First-principles data

Ge₂STe [P2₁/m] was studied in DFT (r2SCAN), where its elastic stiffness C44 equals 29.3 GPa, its elastic stiffness C55 equals 7.1 GPa, its elastic stiffness C66 equals 12.3 GPa, its elastic stiffness C15 equals -1.1 GPa, its elastic stiffness C25 equals -4.0 GPa and its elastic stiffness C35 equals -1.4 GPa.
Within DFT (r2SCAN), PdRh₂S₄ [Fd-3m] is found to have an elastic stiffness C11 of 136 GPa, an elastic stiffness C12 of 123 GPa and an elastic stiffness C44 of 30.9 GPa.
Within DFT (r2SCAN), CoFeIrRh [Pmmm] is found to have an elastic stiffness C44 of 139 GPa, an elastic stiffness C55 of 161 GPa and an elastic stiffness C66 of 165 GPa.
Li₅Na₂Sn₄ [R-3m] was studied in DFT (r2SCAN), where its elastic stiffness C11 equals 42.9 GPa, its elastic stiffness C12 equals 26.3 GPa, its elastic stiffness C13 equals 6.1 GPa, its elastic stiffness C33 equals 61.4 GPa, its elastic stiffness C44 equals 12.2 GPa and its elastic stiffness C14 equals 4.4 GPa.
Within r2SCAN+rVV10, PbCl2-type barium bromide chloride is found to have an elastic stiffness C44 of 2.2 GPa, an elastic stiffness C55 of 4.9 GPa and an elastic stiffness C66 of 16.1 GPa.
Within DFT (r2SCAN), Al₉CaLa₂ [R-3m] is found to have an elastic stiffness C11 of 117 GPa, an elastic stiffness C12 of 34.4 GPa, an elastic stiffness C13 of 44.1 GPa, an elastic stiffness C33 of 143 GPa, an elastic stiffness C44 of 24.1 GPa and an elastic stiffness C14 of -13.1 GPa.
Within r2SCAN+U, NiO₇P₂ [P-1] is found to have an elastic stiffness C24 of 5.4 GPa, an elastic stiffness C25 of 7.4 GPa, an elastic stiffness C26 of -13.3 GPa, an elastic stiffness C34 of 1.4 GPa, an elastic stiffness C35 of 15.9 GPa and an elastic stiffness C36 of -0.6 GPa.
Within DFT (r2SCAN), Ca₈CuIr₂ [Cm] is found to have an elastic stiffness C46 of 0.6 GPa.